compound & symmetry & method & result \\
\hline
Ga2AlSb3 & P3m1, no. 156 & PBE+D4 & unit cell volume 172.6 Å³; number of atoms in the cell 6 \\
cadmium tin arsenide (CdSnAs2) & P-4m2, no. 115 & revTPSS & volume of the conventional unit cell (4 atoms) 113.7 Å³ \\
HfSeTe & P-3m1, no. 164 & PBE+D3(BJ) & volume of the unit cell (6 atoms) 159.7 Å³; volume per atom 26.62 Å³ \\
BaSrBiF & P4/nmm, no. 129 & r2SCAN+D4 & unit cell volume 262.0 Å³; number of atoms in the cell 8; volume per atom 32.75 Å³ \\
ordered Hg0.2Zn0.8Te & P3m1, no. 156 & Stillinger-Weber (force field) & conventional cell volume (20 atoms) 587.4 Å³ \\
magnesium oxide (MgO) & P42/mnm, no. 136 & SevenNet-l3i5+D3(BJ) (machine-learned potential) & cell volume (8 atoms) 99.53 Å³ \\
diniobium carbide (Nb2C) & Pnnm, no. 58 & r²SCAN & unit-cell volume 83.98 Å³; number of formula units Z 2 \\
platinum disulfide (PtS2) & P-3m1, no. 164 & vdW-DF-cx & volume of the unit cell (Z = 1) 52.68 Å³ \\